First-principles data

compound	space group	functional	enthalpy of formation [eV atom⁻¹]
Li4Ba3As4	Immm, orthorhombic	DFT (r2SCAN)	-1.12